Computed values

Task: estimate the the study of doping limits (r²SCAN, against HSE06's band edges) result for BaAl₂Te₄ (P4/nbm, no. 125).
Answer: n-type doping limit below the conduction band minimum -0.07 eV, p-type Fermi-level pinning energy above the valence-band maximum 0.12 eV and lower of the two doping limits, each measured into the gap from its band edge -0.07 eV